Simulation summary

1. Dy4FeGa12 (Im-3m, no. 229): r²SCAN Fe site magnetic moment without 4f moments 2.35 μ_B